| Compound | Space group | Method | Unit cell volume [Å³] | Number of atoms in the cell |
|---|---|---|---|---|
| ordered GeS0.5Te0.5 | Pmn2_1, No. 31 | rev-vdW-DF2 | 197.7 | 8 |
| Zr2TaIr | Cmmm, No. 65 | PET-MAD-S 1.6 (machine-learned potential) | 152.2 | 8 |